DFT results

With r²SCAN+rVV10, we obtain for In2GeI8(110) surface in C2/m a surface ionization potential of 6.41 eV. With r²SCAN, we obtain for ZnZr3Hf3Sb2 in P-62m a Hf 5d orbital occupancy per atom of 3.2, a centroid of the occupied Hf 5d PDOS (EF = 0) of -1.58 eV, a Zr 4d orbital occupancy per atom of 3.2, a centroid of the occupied Zr 4d PDOS (EF = 0) of -1.63 eV, a Zn 3d orbital occupancy per atom of 9.9 and a centroid of the occupied Zn 3d PDOS (EF = 0) of -7.25 eV. With r²SCAN+rVV10, we obtain for AgNH3Br(010) surface in P21/m (H-terminated, with AgNHBr beneath, from the bulk band edges) an E_vac − E_CBM of 2.84 eV. With DD-RSH-CAM, we obtain for an As vacancy in indium(III) arsenide an E(+/0) - E_VBM of 0.47 eV and an E_CBM - E(+/0) of 0.00 eV. With r²SCAN+rVV10, we obtain for C28H24CoN18 in P-1 an electron DOS mass mde of 11 m0, an effective density of states at the conduction band edge at 300 K of 9.7e+20 cm^-3, an E(next same-spin CB) − E(lowest CB) of 1.50 eV, an exchange splitting between the conduction band minima of the two spin channels of 1.53 eV, a hole DOS mass mdh of 15 m0 and an effective density of states for holes at T = 300 K of 1.4e+21 cm^-3. Calculations on Pt2CaBaAs2 in P-3m1 with r²SCAN yield an average Bader charge of Ba of 1.33 e, an average Bader charge of Ca of 1.48 e, an average Bader charge of Pt of -0.93 e and an average Bader charge of As of -0.48 e. With HSE06, we obtain for C on O's site next to Mg on Si's site in alpha-quartz SiO2 in P3221 (remark: C_O–Mg_Si(-3) may not be converged) an E_bind (C_O^- + Mg_Si^2- -> (C_O-Mg_Si)^3-, > 0 is attractive) of -1.92 eV. Calculations on amorphous SiO2-Li2O (36 mol% Li2O, balance SiO2) with r²SCAN+rVV10 (remark: a learned potential made the glass) yield an amorphous limit of thermal conductivity (Cahill–Pohl) at 300 K of 1.2 W/mK, a Cahill–Pohl κ_min(T → ∞) of 1.4 W/mK, a longitudinal sound speed cL of 5.95 km s⁻¹ and a transverse sound velocity of 3.52 km s⁻¹.